First-principles data

HSE06+D3 run on Al2ZnO4 spinel finished: cell volume = 516.3 Å³, number of formula units Z = 8
AM05 run on MoTaCO in P3m1 finished: unit cell volume (Z = 1) = 42.72 Å³